MgTe (space group R-3m) (at 300 K) was studied in r²SCAN+rVV10, where its frequency below which heat is carried (50%) equals 34 cm-1 and its frequency below which heat is carried (90%) equals 74 cm-1. Cu2ZnSiTeSe3 (space group Cm) (evaluated at temperature T = 600 K) was studied in DFT (r2SCAN), where its frequency below which heat is carried (50%) equals 32 cm-1 and its frequency below which heat is carried (90%) equals 71 cm-1. ZnMnF6 (space group R-3) (evaluated at temperature T = 600 K) was studied in r²SCAN+U, where its frequency below which heat is carried (50%) equals 61 cm-1 and its frequency below which heat is carried (90%) equals 188 cm-1. Zr2RuPtSb2 (space group I-42d) (evaluated at temperature T = 600 K) was studied in DFT (r2SCAN), where its frequency below which heat is carried (50%) equals 61 cm-1 and its frequency below which heat is carried (90%) equals 148 cm-1. CsGdSiS4 (space group P212121) (evaluated at temperature T = 600 K) was studied in r²SCAN+rVV10, where its frequency below which heat is carried (50%) equals 36 cm-1 and its frequency below which heat is carried (90%) equals 138 cm-1. BaSr2Mn2Si4O14 (space group C2) (evaluated at temperature T = 300 K) was studied in r²SCAN+U, where its frequency below which heat is carried (50%) equals 58 cm-1 and its frequency below which heat is carried (90%) equals 172 cm-1. Nb2Co2GaBi (space group I-42d) (evaluated at temperature T = 300 K) was studied in DFT (r2SCAN), where its frequency below which heat is carried (50%) equals 69 cm-1 and its frequency below which heat is carried (90%) equals 164 cm-1. Within r²SCAN+U, NiAsO4 (space group I41md) (at 600 K) is found to have a frequency below which heat is carried (50%) of 113 cm-1 and a frequency below which heat is carried (90%) of 364 cm-1. Within DFT (r2SCAN), Ba2HfTiO6 (space group P4mm) (evaluated at temperature T = 300 K) is found to have a frequency below which heat is carried (50%) of 74 cm-1 and a frequency below which heat is carried (90%) of 279 cm-1. Within r²SCAN+U, SrCo2(PO4)2 (space group P-1) (at 600 K) is found to have a frequency below which heat is carried (50%) of 43 cm-1 and a frequency below which heat is carried (90%) of 122 cm-1. Within DFT (r2SCAN), Rb4MgCdPb2 (space group C2/m) (at 300 K) is found to have a frequency below which heat is carried (50%) of 21 cm-1 and a frequency below which heat is carried (90%) of 51 cm-1. Within r²SCAN+rVV10, Sb4Te3 (space group R-3m) (evaluated at temperature T = 300 K) is found to have a frequency below which heat is carried (50%) of 44 cm-1 and a frequency below which heat is carried (90%) of 111 cm-1. Within r²SCAN+rVV10, VO(AsO4) (space group P21/c) (evaluated at temperature T = 300 K) is found to have a frequency below which heat is carried (50%) of 70 cm-1 and a frequency below which heat is carried (90%) of 231 cm-1. Within r²SCAN+U+rVV10, CsMnCl3 (space group R-3m) (evaluated at temperature T = 300 K) is found to have a frequency below which heat is carried (50%) of 31 cm-1 and a frequency below which heat is carried (90%) of 153 cm-1. CrB-type YGe (space group Cmcm) (evaluated at temperature T = 300 K) was studied in DFT (r2SCAN), where its frequency below which heat is carried (50%) equals 111 cm-1 and its frequency below which heat is carried (90%) equals 158 cm-1. 8H-SiC (evaluated at temperature T = 600 K) was studied in DFT (r2SCAN), where its frequency below which heat is carried (50%) equals 206 cm-1 and its frequency below which heat is carried (90%) equals 396 cm-1. MgNiW2O8 (space group P1) (evaluated at temperature T = 300 K) was studied in r²SCAN+U, where its frequency below which heat is carried (50%) equals 58 cm-1 and its frequency below which heat is carried (90%) equals 167 cm-1. NiO2 (space group P63mc) (at 600 K) was studied in r²SCAN+U+rVV10, where its frequency below which heat is carried (50%) equals 173 cm-1 and its frequency below which heat is carried (90%) equals 345 cm-1. Ca2Ag3TaO6 (space group C2/m) (evaluated at temperature T = 300 K) was studied in DFT (r2SCAN), where its frequency below which heat is carried (50%) equals 38 cm-1 and its frequency below which heat is carried (90%) equals 196 cm-1. Within DFT (r2SCAN), K2Cu3US5 (space group Cmcm) (at 300 K) is found to have a frequency below which heat is carried (50%) of 48 cm-1 and a frequency below which heat is carried (90%) of 78 cm-1. Cd2SnSiP4 (space group I-4) (at 600 K) was studied in DFT (r2SCAN), where its frequency below which heat is carried (50%) equals 34 cm-1 and its frequency below which heat is carried (90%) equals 65 cm-1. Within DFT (r2SCAN), BeGeP2 (space group I-42d) (evaluated at temperature T = 300 K) is found to have a frequency below which heat is carried (50%) of 76 cm-1 and a frequency below which heat is carried (90%) of 136 cm-1. Within r²SCAN+rVV10, Sr3US6 (space group R-3c) (at 300 K) is found to have a frequency below which heat is carried (50%) of 37 cm-1 and a frequency below which heat is carried (90%) of 157 cm-1. Ba2MnNbO6 (space group C2/c) (evaluated at temperature T = 600 K) was studied in r²SCAN+U, where its frequency below which heat is carried (50%) equals 61 cm-1 and its frequency below which heat is carried (90%) equals 223 cm-1. Ba2CuTaO6 (space group Fm-3m) (evaluated at temperature T = 300 K) was studied in DFT (r2SCAN), where its frequency below which heat is carried (50%) equals 72 cm-1 and its frequency below which heat is carried (90%) equals 301 cm-1. Within r²SCAN+rVV10, CsTmS2 (space group R-3m) (evaluated at temperature T = 300 K) is found to have a frequency below which heat is carried (50%) of 50 cm-1 and a frequency below which heat is carried (90%) of 107 cm-1. Within DFT (r2SCAN), Ba2GaTaO6 (space group Fm-3m) (evaluated at temperature T = 600 K) is found to have a frequency below which heat is carried (50%) of 85 cm-1 and a frequency below which heat is carried (90%) of 336 cm-1. Within DFT (r2SCAN), Heusler Ru2TiSn (space group Fm-3m) (evaluated at temperature T = 300 K) is found to have a frequency below which heat is carried (50%) of 110 cm-1 and a frequency below which heat is carried (90%) of 211 cm-1. Within DFT (r2SCAN), monoclinic PrPO4 (evaluated at temperature T = 300 K) is found to have a frequency below which heat is carried (50%) of 63 cm-1 and a frequency below which heat is carried (90%) of 183 cm-1. Within DFT (r2SCAN), CaTeO3 (space group P21) (at 300 K) is found to have a frequency below which heat is carried (50%) of 28 cm-1 and a frequency below which heat is carried (90%) of 94 cm-1. Within r²SCAN+rVV10, GaRhSe3 (space group Pnma) (evaluated at temperature T = 300 K) is found to have a frequency below which heat is carried (50%) of 45 cm-1 and a frequency below which heat is carried (90%) of 93 cm-1. TlIO4 (space group I41/a) (at 300 K) was studied in DFT (r2SCAN), where its frequency below which heat is carried (50%) equals 26 cm-1 and its frequency below which heat is carried (90%) equals 117 cm-1.